With DFT-r2SCAN, we obtain for BePdS2 (P-4m2) a formation energy of -0.83 eV per atom.
Calculations on RhCu (P-6m2) with SevenNet-l3i5 (machine-learned potential) yield a softest optical mode frequency at q = 0 (negative if unstable) of 105.3 cm-1.
With GW (G0W0@PBEsol), we obtain for BeF2 (Fm-3m) a calculated Eg (direct) of 11.01 eV.
Calculations on Mn2Gd2I (P6_3/mmc) with PET-OMat, quasi-harmonic to first order (on a structure that the potential relaxed and DFT didn't) yield an average linear thermal expansion coefficient at 300 K (machine-learning potential) of 19.7 ×10⁻⁶ K⁻¹, an a-axis CTE at 300 K (MLIP) of 16.0 ×10⁻⁶ K⁻¹, a MLIP-predicted axial thermal expansion coefficient αb at 300 K of 16.0 ×10⁻⁶ K⁻¹ and an αc (300 K, MLIP) of 27.1 ×10⁻⁶ K⁻¹.